Computed values

* CaSn2O5 in P-1: r²SCAN rms displacement at 298 K (Ca, a) 0.084 Å, rms displacement at 298 K (Ca, b) 0.082 Å, rms displacement at 298 K (Ca, c) 0.092 Å, rms displacement at 298 K (Sn, a) 0.062 Å, rms displacement at 298 K (Sn, b) 0.068 Å, rms displacement at 298 K (Sn, c) 0.068 Å
* MgCdGe2P4 in I-4: r²SCAN rms displacement at 298 K (P, c) 0.095 Å, rms displacement at 298 K (P, perpendicular to c) 0.089 Å
* YIrGe2 in #71: r²SCAN rms displacement at 298 K (Ge, a) 0.090 Å, rms displacement at 298 K (Ge, b) 0.069 Å, rms displacement at 298 K (Ge, c) 0.077 Å
* monoclinic Na3YCl6 in P21/c: r2SCAN+rVV10 rms displacement at 298 K (Na, a) 0.184 Å, rms displacement at 298 K (Na, b) 0.155 Å, rms displacement at 298 K (Na, c) 0.222 Å, rms displacement at 298 K (Y, a) 0.130 Å, rms displacement at 298 K (Y, b) 0.120 Å, rms displacement at 298 K (Y, c) 0.131 Å